Calculations on a gallium vacancy defect (Vac_Ga) in stannite GaZn2CuS4 with hybrid DFT (HSE06) yield an E(0/-) - E_VBM of 1.05 eV, an E_CBM - E(0/-) of 1.58 eV, an E(-/2-) - E_VBM of 1.13 eV, an E_CBM - E(-/2-) of 1.50 eV, an E(2-/3-) - E_VBM of 1.59 eV and an E_CBM - E(2-/3-) of 1.04 eV.

Calculations on oxygen-site fluorine (F_O) in monoclinic C9H7NO4Zn in C2/c (8f (0.06, 0.1, 0.57)) with hybrid DFT (HSE06) yield an E(+/0) - E_VBM of 3.25 eV, an E_CBM - E(+/0) of 1.44 eV, an E(0/-) - E_VBM of 4.59 eV and an E_CBM - E(0/-) of 0.10 eV.

Calculations on oxygen-site chlorine (Cl_O) in β-dipotassium carbonate (8f (0.17, 0.4, 0.69)) with r2SCAN with HSE06 band edges yield an E(+/0) - E_VBM of 2.71 eV, an E_CBM - E(+/0) of 3.08 eV, an E(0/-) - E_VBM of 3.51 eV and an E_CBM - E(0/-) of 2.29 eV.

With DFT (r2SCAN), we obtain for an oxygen vacancy defect (Vac_O) in O0.6667Ge0.3333 glass (average over sites) (remark: the same calculation in HSE06 failed its lab check; a learned potential made the glass) an E(2+/+) - E_VBM of 1.96 eV, an E(+/0) - E_VBM of 1.38 eV, an E(0/-) - E_VBM of 4.21 eV, an E(-/2-) - E_VBM of 3.72 eV, an E(2+/0) - E_VBM of 1.67 eV and an E(0/2-) - E_VBM of 4.09 eV.